Calculated properties

cubic BaZrO<sub>3</sub>(100)/cubic LaN(100) by r2SCAN+rVV10 -> work of separation per unit area 1.29 J m-2, shortest nearest-neighbor distance across the interface 2.27 Å, interfacial dipole energy 1.21 eV